When Tutton salt K2Ni(SeO4)2·6H2O is calculated with r2SCAN+U, the electron density of states mass is 0.55 m_e, the effective density of conduction states at 300 K is 1e+19 per cm³, the distance to the next conduction band of its spin is 0.50 eV, the distance to the conduction bottom of the other spin is 0.01 eV, the hole mass is 9.0 m_e and the hole density of states mass is 5.8 m_e. We ran r2SCAN on Zr2Mo2C3 [C2/m] (remark: metallic, and in good metals electrons carry most of the heat) and found that its electronic thermal conductivity by Wiedemann Franz at 300 K is 23 W/(m K), its bulk over shear modulus is 1.88, its longitudinal sound speed is 7.07 km/s, its transverse sound speed is 3.94 km/s, its mean sound speed is 4.39 km/s, its Debye temperature is 554 K and its minimum lattice thermal conductivity is 1.5 W/(m K). When Al3Ca3P [P2_1/m] is calculated with r2SCAN, the plasma frequency is 2.56 eV, the rms Fermi velocity is 4.56 ×10⁵ m/s, the resistivity times mean free path is 42.5 ×10⁻¹⁶ Ω m², the lowest plasma frequency is 0.77 eV, the highest plasma frequency is 3.96 eV and the resistivity times mean free path along best axis is 20.5 ×10⁻¹⁶ Ω m². We ran r2SCAN+U+rVV10 on CoO8Tc2 [P-3m1] and found that its layer net moment is 3 μB per formula unit, its layer thickness between outermost nuclei is 6.82 Å, its layer strain when freed is 0.0 %, its layer spacing in the crystal is 5.86 Å and its shortest contact between layers is 3.14 Å. We ran r2SCAN on Cu4Ga3La2Mg [P-4m2] and found that its permittivity at 633 nm (ε1) is -5.3 and its permittivity at 633 nm (ε2) is 12. We ran r2SCAN+rVV10 on Ba2AlGeP [P21/m] (at 600 K) and found that its median speed (heat carriers along the best direction) is 1.5 km/s and its median lifetime (heat carriers along the best direction) is 4.7 ps. We ran r2SCAN on BiO3Zn [R3] and found that its bulk modulus is 131 GPa. When Cr8MoTa3 [P3m1] is calculated with r2SCAN, the interband ε2 (0.5 eV) is 98, the interband ε2 (0.75 eV) is 59, the interband ε2 (1 eV) is 38, the interband ε2 (1.25 eV) is 37, the interband ε2 (1.5 eV) is 36 and the interband ε2 (2 eV) is 38. We ran r2SCAN on Pd3Zn8 [C2/m] and found that its nearest neighbours (Pd–Zn) is 2.61 Å and its nearest neighbours (Zn–Zn) is 2.62 Å. When the In0.0625Al0.125Ga0.8125N/AlN interface (substrate: GaN(0001)) is calculated with HSE06 + spin-orbit coupling, the electron barrier from the first layer into the second is 1.405 eV, the calculated first layer's gap is 3.163 eV and the calculated second layer's gap is 5.080 eV. When the (116) surface of Sr2NdCu2NbO8 [I4/mcm] (ending in half a plane of O over 2 O) is calculated with r2SCAN (remark: 4f levels left out), the filled surface states above valence top is 0.23 eV, the empty surface states below conduction bottom is 0.10 eV and the tensile surface stress averaged over directions is 0.9 N/m. We ran HSE06 on Sr on C's site in 4H-SiC [P63mc] (site 2a at 0 0 0.19) (remark: further charges may be stable) and found that its transition level above valence band (+1/-1) is 2.68 eV and its transition level below conduction band (+1/-1) is 0.46 eV. When the (010) surface of Cu2GaS3 [Cc] is calculated with r2SCAN, the surface energy is 0.6 J/m2. We ran r2SCAN on Br5IInNa2Y [P1] (fixed Na2InSbIBr5 cell) and found that its lowest optical phonon at the zone centre (negative if imaginary) is 35.33 cm⁻¹, its mean electronic relative permittivity is 3.493 and its long-wavelength refractive index (mean over directions) is 1.869. We ran LDA on Cd3ZnSe2Te2 [Amm2] (remark: doubtful: the result may owe much to the strain of another method's geometry) and found that its calculated band gap is 0.2 eV. We ran r2SCAN on ordered CdS0.75Se0.125Te0.125 [R3m] (-2% uniaxial strain parallel to [0001]) (remark: without LO-TO splitting) and found that its highest zone-center phonon is 295 cm-1. We ran HSE06 + spin-orbit coupling on n-type carriers in As3NSn2Zn2 [C2] and found that its Seebeck coefficient at 600 K (doping 1e+18 per cm³) is -195 μV/K and its Seebeck coefficient at 600 K (doping 1e+19 per cm³) is -92 μV/K. We ran r2SCAN on Na6O(SO4)2 [Fm-3m] and found that its mean on site force constant (Na) is 58 N/m, its mean on site force constant (S) is 1248 N/m and its mean on site force constant (O) is 330 N/m. We ran HSE06 + spin-orbit coupling on holes in the valence band of AsIn3S3 [Cm] and found that its Seebeck coefficient at 600 K (doping 1e+18 per cm³) is 640 μV/K, its Seebeck coefficient at 600 K (doping 1e+19 per cm³) is 442 μV/K, its Seebeck coefficient at 600 K (doping 1e+20 per cm³) is 244 μV/K and its Seebeck coefficient at 600 K (doping 1e+21 per cm³) is 57 μV/K. We ran r2SCAN on AlIn2Mg5 [I4/mmm] and found that its states at the Fermi level per eV per atom of its element (In 5s) is 0.096, its states at the Fermi level per eV per atom of its element (In 5p) is 0.41 and its states at the Fermi level per eV per atom of its element (Al 3p) is 0.54. When Al3HfYZr7 [Cmmm] is calculated with r2SCAN, the volume is 21 Å³/atom. We ran r2SCAN on Cu2PdGeS4 [I-42m] and found that its nearest neighbours (Ge–S) is 2.24 Å, its nearest neighbours (Cu–S) is 2.29 Å and its nearest neighbours (Pd–S) is 2.38 Å. When CoIr2La8 [C2/m] is calculated with r2SCAN, the electrons per atom (filled shells, La 5d) is 2.2, the band centre from the Fermi level (filled shells, La 5d) is -1.59 eV, the electrons per atom (filled shells, La 4f) is 0.2, the band centre from the Fermi level (filled shells, La 4f) is -1.70 eV, the electrons per atom (filled shells, Co 3d) is 7.9 and the band centre from the Fermi level (filled shells, Co 3d) is -1.77 eV. We ran r2SCAN on SrV2O6 [Pnma] (at 300 K) and found that its lattice thermal conductivity within one 100 nm grain (a) is 1.7 W/(m K), its lattice thermal conductivity within one 100 nm grain (b) is 5.7 W/(m K) and its lattice thermal conductivity within one 100 nm grain (c) is 1.4 W/(m K).